r²SCAN predicts that BaCaZn2Ga2O7 in Pc, #7 has a unit cell volume of 711.9 Å³ and a number of formula units Z of 4. HSE06 predicts that Hf11Mo in Immm, #71 has a unit-cell volume (24 atoms) of 531.2 Å³. PBEsol gives Ir2PtNiAl2 in P4mm, #99 a cell volume V (6 atoms) of 79.12 Å³. optB88-vdW predicts that Sr4GeTeI2 in P2/m has a unit cell volume of 310.2 Å³ and a number of formula units Z of 1. PBE gives elpasolite Cs2LiLaCl6 in Fm-3m a cell volume V (40 atoms) of 1274 Å³. r²SCAN gives Na3Ca2AuO6 in C2/m, #12 a unit-cell volume of 307.7 Å³ and a number of formula units Z of 2. r²SCAN predicts that PtNi3 in I4/mmm has a volume of the conventional unit cell (16 atoms) of 190.0 Å³ and a volume per atom of 11.87 Å³. r²SCAN predicts that Sn3Si6C in Imm2, #44 has a volume of the conventional unit cell (20 atoms) of 435.0 Å³. r²SCAN+D3(BJ)-ATM gives InGa4Sb2P3 in Cm a unit cell volume of 483.5 Å³ and a number of formula units Z of 2. LDA predicts that ThSc in P4/mmm has a unit cell volume (Z = 1) of 52.53 Å³. HSE06+D3 gives B2 ScPd a cell volume V (2 atoms) of 34.00 Å³. r²SCAN predicts that CsBaSrLaMg4Be4Al8N16 in I-4, #82 has a unit cell volume (72 atoms) of 842.4 Å³.